Simulation summary

compound; space group; theory; result
tetragonal BeMgO4Zn2; I-42m; r²SCAN+rVV10; "unit cell volume 164.1 Å³; number of atoms in the cell 16"
tetragonal lithium tetraborate (Li2B4O7); I4_1cd; MACE-MPA-0 (a learned potential that was trained on PBE), at its own relaxed structure and not DFT's; unit cell volume (Z = 8) 1012 Å³
tetragonal Pt5TeY; P4/mmm; DFT-PBEsol; "cell volume V 126.2 Å³; number of atoms in the cell 7"
tetragonal Fe4RuV5; P4/mmm; DFT-r2SCAN; "cell volume 127.4 Å³; number of formula units Z 1; volume per atom 12.74 Å³"
Ti17Ta3PtAu11C16; P3m1; DFT-r2SCAN; "unit cell volume (Z = 1) 614.4 Å³; volume per atom 12.80 Å³"
monoclinic HfSe2Te2Ti; Pm; rev-vdW-DF2; "conventional cell volume 154.7 Å³; number of formula units Z 1; volume per atom 25.78 Å³"
trigonal C4HfSn2Ti; P3m1; vdW-DF-cx; "unit cell volume (8 atoms) 123.7 Å³; volume per atom 15.46 Å³"
tetragonal MgPPd5; P4/mmm; DFT-PBEsol; "unit cell volume (Z = 1) 103.4 Å³; volume per atom 14.77 Å³"
cubic CoTi2V; Fm-3m; DFT-r2SCAN; "volume of the conventional unit cell 229.6 Å³; number of formula units Z 4"
cubic Cu2MoO4; Fd-3m; LAK; "cell volume V 661.4 Å³; number of atoms in the cell 56"
monoclinic Al13V; C2/m; DFT-r2SCAN; "volume of the conventional unit cell 448.0 Å³; number of atoms in the cell 28; volume per atom 16.00 Å³"
monoclinic Ba2Hf3O8; C2/m; OFR2; "unit cell volume (26 atoms) 415.7 Å³; volume per atom 15.99 Å³"
Ca7Tl3N2; Cmmm; DFT-PBE; "volume of the conventional unit cell 601.9 Å³; number of atoms in the cell 24"
cubic ordered AlP0.5As0.5; F-43m; PET-MAD-S 1.6 (machine-learned potential); unit-cell volume (64 atoms) 1389 Å³
monoclinic BiI3O9; P2_1/c; DFT-r2SCAN; unit cell volume (52 atoms) 815.4 Å³
hexagonal InMn; P6/mmm; SCAN+rVV10; "unit cell volume 124.5 Å³; number of formula units Z 3"